{"formula": "tetragonal AuPtMg2La", "sg": "I4mm, no. 107", "xc": "r2SCAN", "average QTAIM atomic volume of La [Å^3]": 22.7, "average QTAIM atomic volume of Mg [Å^3]": 6.8, "average QTAIM atomic volume of Pt [Å^3]": 36.7, "average QTAIM atomic volume of Au [Å^3]": 37.0}
{"formula": "rhombohedral NaInS2(10-14) on an orthorhombic CoAsS(010) substrate", "xc": "r2SCAN+rVV10", "work of interfacial separation [J/m²]": 0.871, "closest atomic contact across the interface [Å]": 2.48, "interfacial dipole shift [eV]": -0.888}
{"formula": "monoclinic NdLa2Rb3S6", "sg": "C2/m, no. 12", "xc": "r2SCAN+rVV10", "Bader partial charge averaged over Rb sites [e]": 0.80, "Bader partial charge averaged over La sites [e]": 1.92, "Bader partial charge averaged over Nd sites [e]": 1.97, "Bader partial charge averaged over S sites [e]": -1.37}
{"formula": "orthorhombic BeZnMgS3", "sg": "Pmn2_1, no. 31", "xc": "r2SCAN+rVV10", "calculated E_g^dir [eV]": 3.14}